Computed values

We ran Ziman's formula (on r2SCAN's electron-phonon coupling, with PBEsol's spin-orbit correction) on Pt2TeSe2 (R-3m, no. 166) (spin-orbit: if heavy) and found that its d ln ρe-ph/dT at T = 300 K (r2SCAN, SOC-corrected where applicable) is 0.355 % per K.